| Compound | Symmetry | Theory | Result | measured |
|---|---|---|---|---|
| Al4CO4 | Cmc21 | DFT-r2SCAN | formation energy relative to the convex hull 0.0 meV per atom; cohesive energy per atom 6.21 eV/atom; mass per unit volume 2.74 g/cm³ | - |
| tetragonal CuTlSe | #129 | r2SCAN+rVV10 | formation energy relative to the convex hull 26 meV per atom; cohesive energy per atom 3.35 eV/atom; mass per unit volume 8.61 g/cm³; formation energy per atom including spin-orbit coupling -0.250 eV/atom | formation enthalpy = -81.37 kJ/mol (298 K, EMF) |
| orthorhombic SrTeSe$_{2}$ | #31 | r2SCAN+rVV10 | formation energy relative to the convex hull 71 meV per atom; cohesive energy per atom 3.61 eV/atom; mass per unit volume 4.93 g/cm³; formation energy per atom including spin-orbit coupling -1.144 eV/atom | - |
| triclinic C$_{8}$H$_{10}$N$_{14}$O$_{4}$ | #2 | r2SCAN+rVV10 | formation energy relative to the convex hull 472 meV per atom; cohesive energy per atom 4.50 eV/atom; mass per unit volume 1.78 g/cm³ | - |
| orthorhombic RuFeSr$_{4}$O$_{8}$ | #65 | r2SCAN+U | formation energy relative to the convex hull 0.0 meV per atom; mass per unit volume 5.49 g/cm³ | - |
| KPaVO5 | C2/c | DFT-r2SCAN | formation energy relative to the convex hull 69 meV per atom; cohesive energy per atom 6.32 eV/atom; mass per unit volume 5.05 g/cm³; formation energy per atom including spin-orbit coupling -3.072 eV/atom | - |
| tetragonal ZrCdLi$_{2}$F$_{8}$ | #82 | DFT-r2SCAN | formation energy relative to the convex hull 0.0 meV per atom; cohesive energy per atom 4.82 eV/atom; mass per unit volume 4.52 g/cm³ | - |
| rhombohedral NbRbF$_{6}$ | #148 | DFT-r2SCAN | formation energy relative to the convex hull 0.0 meV per atom; cohesive energy per atom 4.97 eV/atom; mass per unit volume 3.75 g/cm³ | - |
| monoclinic C$_{9}$H$_{11}$ClN$_{6}$O$_{2}$ | #4 | r2SCAN+rVV10 | formation energy relative to the convex hull 302 meV per atom; cohesive energy per atom 4.66 eV/atom; mass per unit volume 1.61 g/cm³ | - |
| C10H12CoN2O8P2 | P-1 | r2SCAN+rVV10 | formation energy relative to the convex hull 145 meV per atom; cohesive energy per atom 5.02 eV/atom; mass per unit volume 1.95 g/cm³ | - |
| orthorhombic ZrZnSr$_{2}$Se$_{5}$ | #36 | r2SCAN+rVV10 | formation energy relative to the convex hull 18 meV per atom; cohesive energy per atom 4.54 eV/atom; mass per unit volume 5.26 g/cm³ | - |
| monoclinic LiK$_{3}$Rb$_{2}$I$_{6}$ | #12 | r2SCAN+rVV10 | formation energy relative to the convex hull 42 meV per atom; cohesive energy per atom 2.84 eV/atom; mass per unit volume 3.46 g/cm³; formation energy per atom including spin-orbit coupling -1.595 eV/atom | - |
| Mn2Ti3S8 | C2/m | DFT-r2SCAN | formation energy relative to the convex hull 39 meV per atom; cohesive energy per atom 4.74 eV/atom; mass per unit volume 3.42 g/cm³ | - |
| BaInAs | P3m1 | r2SCAN+rVV10 | formation energy relative to the convex hull 113 meV per atom; cohesive energy per atom 3.55 eV/atom; mass per unit volume 5.59 g/cm³ | - |
| trigonal Fr$_{3}$Br$_{2}$Cl | #164 | r2SCAN+rVV10 | formation energy relative to the convex hull 54 meV per atom; mass per unit volume 4.99 g/cm³; formation energy per atom including spin-orbit coupling -2.031 eV/atom | - |
| trigonal Cs$_{3}$I$_{2}$Cl | #164 | r2SCAN+rVV10 | formation energy relative to the convex hull 49 meV per atom; cohesive energy per atom 3.03 eV/atom; mass per unit volume 3.75 g/cm³; formation energy per atom including spin-orbit coupling -1.925 eV/atom | - |